DFT results

* LaRhPd4 (Cmmm): r2SCAN field gradient Vzz (La) 9.78 ×10²¹ V/m², field gradient's asymmetry (La) 0.16, quadrupole coupling size (La) 48.7 MHz, highest NQR line (La) 10.4 MHz, field gradient Vzz (Rh) -0.64 ×10²¹ V/m², field gradient's asymmetry (Rh) 0.22